Formula	Space group	Theory	Result
CuGaLaRhSn	P4/nmm	r2SCAN	energy above the convex hull 68 meV atom⁻¹; cohesive energy of the solid 4.51 eV atom⁻¹; DOS at E_F 0.50 per eV per atom; band-structure Sommerfeld coefficient γ_band 5.95 mJ/(mol K²); crystallographic density D_x 8.13 g/cc; ΔE_f with SOC -0.632 eV atom⁻¹
Hf₂N₆YZr₃	C2/m	r2SCAN	energy above the convex hull 51 meV atom⁻¹; cohesive energy of the solid 7.14 eV atom⁻¹; DOS at E_F 0.30 per eV per atom; band-structure Sommerfeld coefficient γ_band 8.4 mJ/(mol K²); crystallographic density D_x 9.08 g/cc; ΔE_f with SOC -1.918 eV atom⁻¹
AlNbPd₆	P4/mmm	r2SCAN	energy above the convex hull 0.0 meV atom⁻¹; cohesive energy of the solid 4.88 eV atom⁻¹; DOS at E_F 0.20 per eV per atom; band-structure Sommerfeld coefficient γ_band 3.84 mJ/(mol K²); crystallographic density D_x 10.58 g/cc
AuCu₄Si	Imma	r2SCAN	energy above the convex hull 86 meV atom⁻¹; cohesive energy of the solid 3.93 eV atom⁻¹; DOS at E_F 0.30 per eV per atom; band-structure Sommerfeld coefficient γ_band 4.20 mJ/(mol K²); crystallographic density D_x 10.36 g/cc; ΔE_f with SOC 0.009 eV atom⁻¹
Ag₄GaMg	P4/mmm	r2SCAN	energy above the convex hull 54 meV atom⁻¹; cohesive energy of the solid 2.71 eV atom⁻¹; DOS at E_F 0.24 per eV per atom; band-structure Sommerfeld coefficient γ_band 3.42 mJ/(mol K²); crystallographic density D_x 8.38 g/cc
GeIrY	Pnma	r2SCAN	energy above the convex hull 0.0 meV atom⁻¹; cohesive energy of the solid 6.06 eV atom⁻¹; DOS at E_F 0.32 per eV per atom; band-structure Sommerfeld coefficient γ_band 2.28 mJ/(mol K²); crystallographic density D_x 10.49 g/cc; ΔE_f with SOC -1.009 eV atom⁻¹
Al₃C₃Y₂Zr₄	C2/c	r2SCAN	energy above the convex hull 47 meV atom⁻¹; cohesive energy of the solid 6.11 eV atom⁻¹; DOS at E_F 0.36 per eV per atom; band-structure Sommerfeld coefficient γ_band 10.1 mJ/(mol K²); crystallographic density D_x 5.01 g/cc
LaRh₂Zn₄	P4₂/mnm	r2SCAN	energy above the convex hull 40 meV atom⁻¹; cohesive energy of the solid 3.50 eV atom⁻¹; DOS at E_F 0.35 per eV per atom; band-structure Sommerfeld coefficient γ_band 5.81 mJ/(mol K²); crystallographic density D_x 8.48 g/cc
Al₂FeH₁₀Zr₆	P-62c	r2SCAN	energy above the convex hull 130 meV atom⁻¹; cohesive energy of the solid 4.12 eV atom⁻¹; DOS at E_F 0.28 per eV per atom; band-structure Sommerfeld coefficient γ_band 12.3 mJ/(mol K²); crystallographic density D_x 5.47 g/cc
Ca₂NpP₄Pu	P2/m	r2SCAN	energy above the convex hull 9 meV atom⁻¹; cohesive energy of the solid 4.56 eV atom⁻¹; DOS at E_F 0.36 per eV per atom; band-structure Sommerfeld coefficient γ_band 6.88 mJ/(mol K²); crystallographic density D_x 5.93 g/cc; ΔE_f with SOC -1.413 eV atom⁻¹
CaRhAuSi2	I-4m2	r2SCAN	energy above the convex hull 100 meV atom⁻¹; cohesive energy of the solid 4.74 eV atom⁻¹; DOS at E_F 0.57 per eV per atom; band-structure Sommerfeld coefficient γ_band 6.70 mJ/(mol K²); crystallographic density D_x 7.49 g/cc; ΔE_f with SOC -0.700 eV atom⁻¹
Cu3Al4PaO12	Im-3	r2SCAN	energy above the convex hull 40 meV atom⁻¹; cohesive energy of the solid 5.85 eV atom⁻¹; DOS at E_F 0.63 per eV per atom; band-structure Sommerfeld coefficient γ_band 30.0 mJ/(mol K²); crystallographic density D_x 6.52 g/cc; ΔE_f with SOC -2.524 eV atom⁻¹